Computed values

1. cubic Co$_{10}$GaB$_3$ in Fm$\bar{3}$m, #225, W at infinite dilution: r2SCAN meta-GGA dilute heat of solution of W -0.56 eV, W solution enthalpy at saturation -0.02 eV, misfit volume of W 0.5 Å^3